First-principles data

A (401) slab of O6 Pt2 Sn1 in C2/m, no. 12 was studied in DFT (r2SCAN), where its γ_surf equals 0.5 J/m². Within DFT (r2SCAN), a (001) slab of Hg1 Pd5 Se1 in P4/mmm, no. 123 (terminated by half a plane of Se over 2 Pd) is found to have a mean of the two principal surface stresses (tension positive) of 1.6 N/m. A (221) slab of L1₂-ordered Pt3Ag was studied in r2SCAN+rVV10, where its work function equals 5.2 eV. Within DFT (r2SCAN), Al5 Mg1 Pt6 in C2/m, no. 12 is found to have an average Bader volume of Mg of 5.0 Å³, an average Bader volume of Pt of 24.0 Å³ and an average Bader volume of Al of 5.3 Å³. Within r2SCAN+rVV10 with HSE06 band edges, a zinc-blende AlSb (110)/cubic CdS (110) heterostructure is found to have a hole barrier from AlSb into CdS of 1.85 eV and an electron barrier from CdS into AlSb of 1.30 eV. Within r2SCAN+rVV10, SrPbS2 in P4/mmm is found to have an electron mass m* in the basal (ab) plane of 0.14 m_0 and an electron effective mass along c of 0.75 m_0. In3 S4 in R-3m, no. 166 was studied in r2SCAN+rVV10, where its rigidity modulus equals 21.5 GPa, its Young's modulus of elasticity equals 55.5 GPa, its lateral contraction ratio ν equals 0.29, its ρ_calc equals 5.05 g/cm^3, its B equals 39.2 GPa and its elastic anisotropy index Aᵁ equals 1.4. Within DFT (r2SCAN), C1 Co2 Ge2 Sc2 in C2/m, no. 12 is found to have a Sc 3d electron count per atom (filled states) of 1.9, a Sc 3d-band center vs. EF (occupied states) of -2.51 eV, a Co 3d electron count per atom (filled states) of 7.8, a Co 3d-band center vs. EF (occupied states) of -2.50 eV, a Ge 4s electron count per atom (filled states) of 1.4 and a Ge 4s-band center vs. EF (occupied states) of -9.47 eV. Ge2 S3 Te1 in C2, no. 5 was studied in revTPSS, where its theoretical lowest direct bandgap equals 1.605 eV. Ac1 O2 Sb1 Se1 in Cmcm, no. 63 was studied in DFT (r2SCAN), where its mh* along a equals 0.82 m_0, its mh* (∥ c) equals 0.89 m_0 and its mh* (∥ b) equals 3.5 m_0. Within DFT (r2SCAN), the In_{Zn}-V_{Zn} associate in zinc(II) oxide (ZnO) is found to have an ε(+/0) − Ev of -0.18 eV and an ε(0/−) − Ev of 0.27 eV. Within r2SCAN+U shifted to the HSE06 gap, Sr2NiTeO6 in I4/m is found to have an energy at which direct absorption first reaches 1 per micrometre of 4.39 eV, a theoretical energy difference ΔE (absorption onset minus band gap) of 0.60 eV, an energy at which direct absorption first reaches 10 per micrometre of 4.79 eV, an α at 589 nm (direct transitions only) of 0.00 per μm and an ideal solar cell efficiency for a 0.5 μm thick absorber with direct absorption only of 0.0 %. Within DFT (r2SCAN), alpha-scandium is found to have an average Bader volume of Sc of 23.2 Å³. β-calcium nitride (T = 300 K) was studied in DFT (r2SCAN), where its a-axis κph within one 100 nm crystallite equals 4.7 W/m·K, its phonon thermal conductivity in the b direction inside one 100 nm grain equals 4.7 W/m·K and its grain-interior phonon thermal conductivity parallel to c at 100 nm grain size equals 5.7 W/m·K. K3V2Cl7 in I4/mmm was studied in hybrid DFT (HSE06), where its maximum absolute site-projected moment within V spheres equals 2.48 μB. Within hybrid DFT (HSE06), Co1 Ir3 Ni1 Pt1 in Pm, no. 6 (1:1 superlattice) is found to have an electronic DOS in a window of about ±0.4 eV centered on the Fermi energy of 0.593 states/eV per atom.